Computed values

Sr2Sc4As3O2 (I4/mmm) by r2SCAN meta-GGA => plasma frequency 2.51 eV, Fermi velocity vF (rms) 3.60 ×10⁵ m/s, ρ0λ product 30.3 ×10⁻¹⁶ Ω m², plasma frequency along the direction where it is lowest 0.87 eV, largest principal plasma frequency 3.01 eV, resistivity × MFP along the best axis 21.0 ×10⁻¹⁶ Ω m²